Calculated properties

[DFT (LDA)] orthorhombic Ti2Ni3Pd3 (C222): unit-cell volume = 203.0 Å³, number of atoms in the cell = 16, volume per atom = 12.69 Å³